YCo9Al2 (I41/amd) by PBE → conventional cell volume 609.6 Å³, number of atoms in the cell 48, volume per atom 12.70 Å³
PdGeO4 (P2/m) by r2SCAN → conventional cell volume 59.76 Å³, number of formula units Z 1
BaSr2RhO5 (Immm) by r2SCAN → conventional cell volume (18 atoms) 271.4 Å³
zinc-blende SiGe (F-43m) by PBEsol → conventional cell volume 173.7 Å³, number of atoms in the cell 8